Computed values

Bi₃Sr/a-HfO₂ interface | r2SCAN meta-GGA (remark: a learned potential made the glass) | metal work function after separation from the dielectric 2.60 eV | work of separation W_sep without relaxation 1.34 J/m²